- Nb$_2$NiRuSn$_2$ (I-42d), electrons: HSE06 + spin-orbit coupling thermoelectric power at 900 K and a carrier density of 1e+18 cm⁻³ -150 uV/K, thermoelectric power at 900 K and a carrier density of 1e+19 cm⁻³ -354 uV/K, thermoelectric power at 900 K and a carrier density of 1e+20 cm⁻³ -256 uV/K, thermoelectric power at 900 K and a carrier density of 1e+21 cm⁻³ -100 uV/K